Computed values

* half-Heusler ZrNiSi: r2SCANh magnetic moment 0.00 μB/formula unit
* Mg3SbP (Pnma): r2SCAN+rVV10 net moment per formula unit 0.00 μB
* CaCdO2 (P4/mmm): HSE06 total spin moment 0.00 μB/formula unit
* V2O5 (P-4m2, #115): r2SCAN total magnetic moment 0.00 μB per formula unit